{"compound": "ZnS", "space_group": "P6_3/mmc", "method": "PET-OMat-S (machine-learned potential)", "unit cell volume (Z = 6) [Å³]": 306.6}
{"compound": "ordered Mg0.5Cd1.5Pd", "space_group": "P6/mmm", "method": "HSE06", "unit cell volume [Å³]": 122.7, "number of atoms in the cell": 6}
{"compound": "zincblende GaP", "space_group": "F-43m", "method": "PBEsol", "unit cell volume [Å³]": 160.9, "number of atoms in the cell": 8}
{"compound": "DyMn6Ge6", "space_group": "P6/mmm", "method": "PBE", "unit cell volume [Å³]": 189.4, "number of atoms in the cell": 13}
{"compound": "Ca2EuSbO6", "space_group": "R3", "method": "r²SCAN", "unit cell volume (hexagonal axes) [Å³]": 414.6, "number of formula units Z": 3}
{"compound": "MgSn2Br6", "space_group": "C2/m", "method": "LDA", "unit cell volume (18 atoms) [Å³]": 501.9, "volume per atom [Å³]": 27.89}
{"compound": "Na2O2", "space_group": "I4_1/a", "method": "r²SCAN+rVV10", "unit cell volume (Z = 8) [Å³]": 447.0}
{"compound": "La2ReN3", "space_group": "Immm", "method": "r²SCAN", "unit cell volume [Å³]": 188.9, "number of atoms in the cell": 12, "volume per atom [Å³]": 15.74}
{"compound": "ScInO3", "space_group": "P6_3/mmc", "method": "LDA", "unit cell volume (10 atoms) [Å³]": 124.5}
{"compound": "Zr2Mo3C5", "space_group": "Cmcm", "method": "r²SCAN", "unit cell volume [Å³]": 896.8, "number of formula units Z": 8}
{"compound": "CaAl2Se4", "space_group": "I422", "method": "PBEsol", "unit cell volume (14 atoms) [Å³]": 340.1}
{"compound": "Ti2B", "space_group": "Fd-3m", "method": "LDA", "unit cell volume [Å³]": 658.4, "number of formula units Z": 16, "volume per atom [Å³]": 13.72}
{"compound": "TaAs4", "space_group": "C2/c", "method": "r²SCAN+rVV10", "unit cell volume [Å³]": 413.4, "number of formula units Z": 4, "volume per atom [Å³]": 20.67}
{"compound": "CaNd2Ga2O7", "space_group": "Cc", "method": "r²SCAN", "unit cell volume [Å³]": 584.6, "number of formula units Z": 4}
{"compound": "ZrAuIn", "space_group": "P6_3mc", "method": "PET-OMAD-S (machine-learned potential)", "unit cell volume [Å³]": 121.0, "number of atoms in the cell": 6, "volume per atom [Å³]": 20.17}
{"compound": "ordered LiTa0.5Nb0.5O3", "space_group": "R3", "method": "SevenNet-l3i5+D3(BJ) (machine-learned potential)", "unit cell volume (hexagonal axes, 30 atoms) [Å³]": 320.9}